At the r2SCAN+U level, Zn₃MnFe₈O₁₆ in P4̄m2 shows a bulk over shear modulus of 2.50, a longitudinal sound speed of 7.30 km/s, a transverse sound speed of 3.73 km/s, a mean sound speed of 4.18 km/s, a Debye temperature of 562 K and a minimum lattice thermal conductivity of 1.7 W/(m K).
At the r²SCAN level, ScZr₂NbO in P4/mmm (remark: metallic, and in good metals electrons carry most of the heat) shows a bulk over shear modulus of 1.93, a longitudinal sound speed of 6.06 km/s, a transverse sound speed of 3.35 km/s, a mean sound speed of 3.74 km/s, a Debye temperature of 427 K and a minimum lattice thermal conductivity of 1.0 W/(m K).
According to r2SCAN+U, huntite-type erbium ferroborate in R32 has a bulk over shear modulus of 2.94, a longitudinal sound speed of 7.49 km/s, a transverse sound speed of 3.62 km/s, a mean sound speed of 4.07 km/s, a Debye temperature of 565 K and a minimum lattice thermal conductivity of 1.8 W/(m K).
At the r²SCAN level, DyMo₆Se₈ in R3̄ (remark: metallic, and in good metals electrons carry most of the heat) shows a bulk over shear modulus of 2.04, a longitudinal sound speed of 4.25 km/s, a transverse sound speed of 2.31 km/s, a mean sound speed of 2.58 km/s, a Debye temperature of 280 K and a minimum lattice thermal conductivity of 0.66 W/(m K).